SrCaSe4 in C2; OFR2; unit cell volume: 319.4 Å³; number of formula units Z: 2
monoclinic MoPdPt4 in C2/m, no. 12; DFT-r2SCAN; unit cell volume (Z = 2): 181.4 Å³
tetragonal Ba2Mn4SbP3 in P4mm, no. 99; r2SCAN+rVV10; unit cell volume (10 atoms): 224.7 Å³
hexagonal SbBN2 in P-6m2, no. 187; rev-vdW-DF2; unit cell volume (Z = 1): 62.67 Å³
hexagonal CaCuSn in P6_3/mmc, no. 194; DFT-r2SCAN; volume of the unit cell (Z = 2): 135.3 Å³; volume per atom: 22.55 Å³
trigonal CoGe2 in P-3m1, no. 164; PET-OMat-S (machine-learned potential); conventional cell volume: 44.90 Å³; number of formula units Z: 1
tetragonal Ca2PtGaN in P4/mmm, no. 123; vdW-DF-cx; unit cell volume (Z = 1): 94.53 Å³
monoclinic Ta2S5 in C2/c, no. 15; SevenNet-l3i5+D3(BJ) (machine-learned potential); cell volume: 567.0 Å³; number of atoms in the cell: 28
trigonal TiMoN2 in P-3m1, no. 164; DFT-PBE; cell volume V: 39.55 Å³; number of formula units Z: 1
cubic Ca4Ga6O13 in I-43m, no. 217; DFT-HSE06; unit cell volume: 729.1 Å³; number of formula units Z: 2
monoclinic In4AsP3 in Cm, no. 8; GFN1-xTB (tight binding); volume of the conventional unit cell: 431.1 Å³; number of formula units Z: 2
KCdAu3(CN)6 in C2; DFT-r2SCAN; unit cell volume: 671.8 Å³; number of atoms in the cell: 34
NpAl3 in Pm-3m; DFT-HSE06 (remark: not the ground state); unit cell volume: 76.50 Å³; number of atoms in the cell: 4
tetragonal K2WCl4I2 in I4/mmm, no. 139; LAK; volume of the unit cell: 564.8 Å³; number of atoms in the cell: 18
KAg2PS4 in I-42m; r2SCAN+rVV10; unit-cell volume (16 atoms): 353.4 Å³; volume per atom: 22.09 Å³
orthorhombic CaTi2O5 in Pnma, no. 62; DFT-HSE06; unit cell volume (32 atoms): 441.0 Å³